{"compound": "Rh3In2Sn2", "space_group": "R-3m", "method": "r²SCAN", "field gradient Vzz (In) [×10²¹ V/m²]": -9.26, "field gradient's asymmetry (In)": 0.00, "quadrupole coupling size (In) [MHz]": 173, "highest NQR line (In) [MHz]": 28.8, "field gradient Vzz (Sn) [×10²¹ V/m²]": 12.5, "field gradient's asymmetry (Sn)": 0.00}